DFT results

ScNi$_2$As$_2$ [I4/mmm] | r²SCAN | bulk modulus B: 129 GPa
V$_5$As$_3$ [Pnma], no spin | r2SCAN+rVV10 | bulk modulus B: 170 GPa
Mg2Ir5ZnB2 [No. 127] | PBE | bulk modulus B: 205 GPa
RbKMg2F6 [Fm-3m] | PET-OMAD-S (machine-learned potential) | bulk modulus B: 73 GPa